Calculated properties

According to HSE06 with spin-orbit coupling, SrLa2Pb2As4 (P-3m1) has a signed inversion gap at the HSE06 level (positive if normal, negative if inverted) of -0.12 eV.